{"formula": "MgBe2H6", "sg": "C2, #5", "xc": "r2SCAN", "unit cell volume [Å³]": 168.8, "number of atoms in the cell": 18}
{"formula": "Fe4Sb4SeS3", "sg": "P1, #1", "xc": "PBEsol", "unit cell volume (12 atoms) [Å³]": 196.3}
{"formula": "Mg4VN4", "sg": "P-43m", "xc": "MACE-MPA-0 (machine-learned potential)", "unit cell volume [Å³]": 110.7, "number of formula units Z": 1}
{"formula": "OsRuAl4", "sg": "C2/m, #12", "xc": "PET-MAD-S 1.6+D3(BJ) (machine-learned potential)", "unit cell volume [Å³]": 163.3, "number of formula units Z": 2, "volume per atom [Å³]": 13.61}
{"formula": "TaRu3C", "sg": "Pm-3m, #221", "xc": "PBEsol", "unit cell volume (Z = 1) [Å³]": 64.35}
{"formula": "ZnAlB4", "sg": "Immm, #71", "xc": "SevenNet-l3i5 (machine-learned potential)", "unit cell volume [Å³]": 106.6, "number of atoms in the cell": 12, "volume per atom [Å³]": 8.884}
{"formula": "epsilon-Cu3Sn", "sg": "Cmcm, #63", "xc": "optB86b-vdW", "unit cell volume [Å³]": 1141, "number of atoms in the cell": 80}
{"formula": "magnesium oxide", "sg": "P42/mnm, #136", "xc": "rigid-ion Morse (force field)", "unit cell volume (8 atoms) [Å³]": 100.9, "volume per atom [Å³]": 12.61}
{"formula": "Ni3P2", "sg": "P-4m2", "xc": "r2SCAN+rVV10", "unit cell volume [Å³]": 59.71, "number of atoms in the cell": 5, "volume per atom [Å³]": 11.94}
{"formula": "Ti2Ni2Cu2Al9", "sg": "P3m1, #156", "xc": "PBEsol", "unit cell volume (Z = 1) [Å³]": 229.3}
{"formula": "galena (lead(II) sulfide)", "sg": "Fm-3m, #225", "xc": "LDA", "unit cell volume (8 atoms) [Å³]": 200.6}
{"formula": "BPN2", "sg": "Pmn21", "xc": "r2SCAN", "unit cell volume (Z = 2) [Å³]": 73.44}